Calculated properties

With r2SCAN, we obtain for RaRhF6 (R-3m) a ΔH_f of -2.74 eV atom⁻¹.
Calculations on the Hf5Al3N(10-10) [P63/mcm]/Y2C3(110) [I-43d] interface with r²SCAN+rVV10 yield a separation work of 2.86 J m-2, a closest atomic contact across the interface of 2.00 Å and a contact potential difference V_CPD of 1.98 eV.
With r2SCAN, we obtain for BBaFO3Zn (P-6, hexagonal) an optical dielectric constant of 2.90, a min ω_opt(Γ) of 119 cm^-1, a highest Γ-point phonon frequency including LO–TO splitting of 1348 cm^-1, an ω_min of the polar optical modes of 119 cm^-1 and a static birefringence of 0.45.
Calculations on NaCl-type MgTe with DD-RSH-CAM with spin-orbit coupling yield a computed DD-RSH-CAM minimum direct gap minus fundamental gap of 2.03 eV.
Calculations on TiNiSi-type CoGeMn with r2SCAN yield a single-axis rms displacement u_rms (Mn, 0 K) of 0.045 Å, a single-axis rms displacement u_rms (Co, 0 K) of 0.040 Å and a single-axis rms displacement u_rms (Ge, 0 K) of 0.038 Å.
With r²SCAN+rVV10, we obtain for amorphous Ga26S74 (remark: a learned potential made the glass) a volumetric mass density of 2.795 g/cm^3, a Young's modulus of 21.366 GPa, an average coordination number Z of 2.740, a bond length (mean) of 2.248 Å and an E_form of -0.360 eV atom⁻¹.
With r2SCAN, we obtain for Ca2O9V2 (C2/c, monoclinic) a single-axis rms displacement u_rms (Ca, 298 K) of 0.110 Å, a single-axis rms displacement u_rms (V, 298 K) of 0.096 Å and a single-axis rms displacement u_rms (O, 298 K) of 0.178 Å.
With r²SCAN with HSE06 band edges, we obtain for N on O's site in Zn2SiO4 (I-42d) a zero-phonon transition energy for hole capture by the q = -1 defect of 3.06 eV, a d_FC (hole capture, initial charge state -1) of 1.06 eV, an average phonon energy for hole capture in charge state -1 of 68 meV, a lower bound on the HR factor for hole capture at charge -1 of 15.5, a classical barrier ΔE_b for non-radiative hole capture in the -1 charge state of 0.94 eV and a luminescence band maximum for radiative capture of a hole by the defect with charge -1 of 2.00 eV.
Calculations on AlKO8Si3 (P-1, triclinic) with r²SCAN, from the elastic constants yield a polycrystalline P-wave velocity V_P of 6.44 km/s, a v_t (polycrystal) of 3.48 km/s and a Debye temperature (T_D) derived from the elastic tensor of 457 K. In the lab, AlKO8Si3 (P-1) shows a longitudinal speed of sound of 5.7 km/s (microcline, mean value for mineral), a transverse speed of sound of 3260 m/s (microcline, isotropic average, natural mineral) and a Debye temperature of 551 K (microcline, from elastic constants).
Calculations on Ag2Fr2Te4Zr (C222, orthorhombic) with r²SCAN+rVV10 yield an electron effective mass along a of 0.47 m₀, a m_e* along c of 0.72 m₀ and an electron effective mass along [010] of 0.96 m₀.
Calculations on a (100)-oriented MnSb2 surface (Pa-3, cubic) with r2SCAN yield a work function Φ of 4.19 eV.
Calculations on CoRhSb2 (P-3m1) with r2SCAN yield a largest local spin moment inside an integration sphere of 0.60 Bohr magnetons.
Calculations on Ba7Ca2Mn5O20 (R-3m) with r2SCAN yield a largest atomic magnetic moment of 2.43 Bohr magnetons, a magnetization of 0.00 T and a lowest energy among non-FM spin configurations, referenced to FM of -21 meV per magnetic atom.
Calculations on In2Se7TeZn5 (Cm, monoclinic) with HSE06 yield a ρ_calc of 5.304 g/cm^3, an average nearest-neighbor distance ⟨d_NN⟩ of 2.483 Å, a cell parameter a of 14.11 Å, a lattice constant b of 8.189 Å, a c of 8.156 Å and a ∠(a, c) of the conventional cell of 124.7 °.
Calculations on BiIn2Se (I41/amd, tetragonal) with r²SCAN+rVV10 yield a volume per atom of 27.4 Å³/atom.
With r2SCAN, we obtain for AsNbPTa (Pc, monoclinic) (+0.5% biaxial strain in the (010) plane) a wavenumber of the lowest-lying optical phonon at the Brillouin zone centre (negative if imaginary) of 118.0 cm^-1.
Calculations on MgNa2O4Pb (P2/m, monoclinic) with r2SCAN yield an E_above_hull of 32 meV per atom, a cohesion energy of 4.09 eV atom⁻¹, a ρ_calc of 5.88 g/cm^3 and a formation energy with SOC of -1.803 eV atom⁻¹.
With r2SCAN, we obtain for Co4Ni5 (I4/mmm, tetragonal) an imaginary part of the interband dielectric function at 0.5 eV of 93, an imaginary part of the interband dielectric function at 0.75 eV of 61, an imaginary part of the interband dielectric function at 1 eV of 43, an imaginary part of the interband dielectric function at 1.25 eV of 32, an imaginary part of the interband dielectric function at 1.5 eV of 26 and an imaginary part of the interband dielectric function at 2 eV of 21.
Calculations on AgCl6LiSn (P-31c, trigonal) with r2SCAN yield a ⟨q_Bader⟩(Li) of 0.91 e, a ⟨q_Bader⟩(Ag) of 0.69 e, a ⟨q_Bader⟩(Sn) of 2.13 e and a ⟨q_Bader⟩(Cl) of -0.62 e.
Calculations on amorphous Si54La40Ti6 oxide with r²SCAN+rVV10 (remark: a learned potential made the glass) yield a density d of 4.36 g/cm^3.
Calculations on Co2Ir3Mo (C2/m, monoclinic) with LDA yield a magnetic moment per atom of 0.24 μB per atom.
Calculations on K2MnBr4 (P21/m) with r²SCAN+U+rVV10 yield a ⟨q_Bader⟩(K) of 0.86 e, a ⟨q_Bader⟩(Mn) of 1.28 e and a ⟨q_Bader⟩(Br) of -0.75 e.
With r2SCAN, we obtain for InB5O8(OH)2 (C2) a phonon free energy at 50 K of 138 meV per atom, a phonon free energy at 100 K of 137 meV per atom, a phonon free energy at 200 K of 134 meV per atom, a phonon free energy at 298 K of 127 meV per atom, a phonon free energy at 600 K of 82 meV per atom and a phonon free energy at 1000 K of -21 meV per atom.
Calculations on I4PdTl2 (P4/mmm, tetragonal) with r²SCAN+rVV10 yield an in-plane electron effective mass m*_ab of 0.38 m₀ and a m_e* along c of 2.9 m₀.
Calculations on BInZr3 (Pm-3m, cubic) with r2SCAN yield a volume-specific absorption cross-section σ_abs/V of a small sphere in H₂O (400–700 nm) of 8.4 μm²/μm³ and a volume-specific absorption cross-section σ_abs/V of a small sphere in H₂O (700–1350 nm) of 2.6 μm²/μm³.
With r²SCAN with spin–orbit coupling, we obtain for holes in Cs2Se3Sn (C2/m, monoclinic) a (PF/τ)_max (300 K) of 12 ×10¹⁰ W/(m K² s), a (PF/τ)_max (600 K) of 14 ×10¹⁰ W/(m K² s) and a (PF/τ)_max (900 K) of 14 ×10¹⁰ W/(m K² s).
Calculations on Au12Ge (Im-3, cubic) with r2SCAN yield a computed band gap including spin-orbit coupling of 0.00 eV.
With r2SCAN, we obtain for NiPt (P-1) an elastic constant C45 of 1.5 GPa, an elastic constant C46 of 19.4 GPa and an elastic constant C56 of -1.3 GPa.
Calculations on Ta3WSi2 (Fmm2) with r2SCAN yield a bulk resistivity at room temperature of 45.4 uOhm cm.
Calculations on Co on Te's site in Bi2WO4(TeO3)2 (C2/c) with HSE06 yield a transition level ε(0/3+) measured from the VBM of 0.15 eV, a transition level ε(0/3+) measured down from the CBM of 3.76 eV, an acceptor ionization energy (-/0) of 0.41 eV, a transition level ε(-/0) measured down from the CBM of 3.50 eV, a transition level ε(2-/-) measured from the VBM of 1.72 eV and a transition level ε(2-/-) measured down from the CBM of 2.18 eV.
With HSE06, we obtain for Ga2SiO5 (Pnma) a computed bandgap of 5.40 eV.
With r²SCAN+rVV10 with HSE06 band edges, we obtain for R-3 MgPdF6(01-12) on P21/c TaON(100) a valence band offset (MgPdF6 relative to TaON) of -2.46 eV and a conduction band offset (MgPdF6 relative to TaON) of -1.30 eV.